First-principles data

Within r2SCAN, BaCaGeS4 (space group P21/m, monoclinic) is found to have a cell volume V of 359.5 Å³ and a number of formula units Z of 2.

Nd14Cu2P6S7 (space group Pmmm, orthorhombic) was studied in r2SCAN, where its cell volume V (Z = 1) equals 689.9 Å³.

ordered Sn1.5Ge0.5C (space group I-4m2, tetragonal) was studied in PET-OMat-S (machine-learned potential), where its unit cell volume equals 244.7 Å³ and its number of atoms in the cell equals 12.

Within r2SCAN, Sr3Al2Ge2 (space group Immm, orthorhombic) is found to have a unit cell volume of 396.6 Å³ and a number of formula units Z of 2.

Within LDA, Fe3Co4 (space group R-3m, rhombohedral) is found to have a cell volume V (hexagonal axes) of 201.3 Å³, a number of formula units Z of 3 and a volume per atom of 9.584 Å³.

Pd4Cu3Sn2 (space group C2/m, monoclinic) was studied in r2SCAN, where its unit cell volume (Z = 2) equals 269.7 Å³.

Within PBEsol, KAu (space group Cmcm, orthorhombic) is found to have a unit cell volume (Z = 4) of 249.0 Å³.

Within PBE+U, Cs2KCrF6 (space group Fm-3m) is found to have a conventional cell volume (Z = 4) of 773.6 Å³ and a volume per atom of 19.34 Å³.

BaPb3F8 (space group Pm-3m) was studied in HSE06, where its unit cell volume (12 atoms) equals 217.6 Å³ and its volume per atom equals 18.14 Å³.

SnCdZnSe3 (space group Imm2, orthorhombic) was studied in PBEsol, where its volume of the unit cell equals 344.3 Å³ and its number of formula units Z equals 2.

Within PBEsol, ordered Mg0.25Zn0.75O (space group Cm, monoclinic) is found to have a unit cell volume of 189.7 Å³ and a number of atoms in the cell of 16.

Within MS2, TiNbSnC (space group P-6m2, hexagonal) is found to have a cell volume (8 atoms) of 120.4 Å³.

Within rSCAN, Sr2PtZn (space group R3m) is found to have a unit cell volume (hexagonal axes) of 400.5 Å³ and a number of atoms in the cell of 12.

Within r2SCAN, Pb8PdSn7Te16 (space group Cm, monoclinic) is found to have a volume of the conventional unit cell (Z = 2) of 2155 Å³ and a volume per atom of 33.67 Å³.

Within r2SCAN, NbMoRuPt (space group Pmmm, orthorhombic) is found to have a unit cell volume of 61.35 Å³ and a number of formula units Z of 1.

Al2S3 (space group I41md, tetragonal) was studied in SevenNet-0 (machine-learned potential), where its volume of the unit cell (20 atoms) equals 495.3 Å³.

Within PBEsol, TaRhAu2 (space group P4/mmm) is found to have a unit cell volume (Z = 1) of 64.27 Å³.

Within optB86b-vdW, CaF2-type NiSi2 is found to have a unit cell volume of 160.0 Å³ and a number of formula units Z of 4.

Mg3ZnO4 (space group P4/mmm, tetragonal) was studied in PBEsol, where its conventional cell volume equals 75.64 Å³ and its number of formula units Z equals 1.

Within r2SCAN, BaAg2SiF8 (space group P2/m, monoclinic) is found to have a cell volume (Z = 1) of 178.2 Å³.

Cd3In2O6 (space group R3m, rhombohedral) was studied in PBEsol, where its unit cell volume (hexagonal axes) equals 495.0 Å³ and its number of atoms in the cell equals 33.

Within r2SCAN+rVV10, In2SiTe5 (space group Imm2, orthorhombic) is found to have a cell volume (Z = 2) of 547.0 Å³.

Li2GeSe3 (space group Cmc21, orthorhombic) was studied in r2SCAN+rVV10, where its unit cell volume (24 atoms) equals 563.5 Å³.

Within PBEsol, Mn2Co4AlSn (space group C2/m) is found to have a volume of the conventional unit cell of 191.9 Å³, a number of formula units Z of 2 and a volume per atom of 12.00 Å³.

Within r2SCAN, Be2ZnAs2 (space group P-3m1, trigonal) is found to have a cell volume (5 atoms) of 76.10 Å³.

Within PBEsol, WMn2Zn (space group P4/mmm, tetragonal) is found to have a volume of the unit cell of 50.21 Å³, a number of atoms in the cell of 4 and a volume per atom of 12.55 Å³.

Within r2SCAN, BaIn2Ge6 (space group P2/m, monoclinic) is found to have a cell volume V of 236.9 Å³ and a number of atoms in the cell of 9.

Within LDA, Sc2NO (space group R-3m, rhombohedral) is found to have a unit-cell volume (hexagonal axes) of 128.3 Å³ and a number of formula units Z of 3.

Within r2SCAN+U, Cd3MnO4 (space group Pmn21) is found to have a cell volume V (Z = 2) of 248.3 Å³.

Within r2SCAN+rVV10, BaSb (space group C2/m, monoclinic) is found to have a unit cell volume (Z = 4) of 315.6 Å³.

CdMn7In16O32 (space group P-43m) was studied in r2SCAN+U, where its cell volume (Z = 1) equals 745.9 Å³ and its volume per atom equals 13.32 Å³.

Within PET-OMat-S+D3(BJ) (machine-learned potential), In2IClBr4 (space group P1, triclinic) is found to have a conventional cell volume of 258.5 Å³ and a number of formula units Z of 1.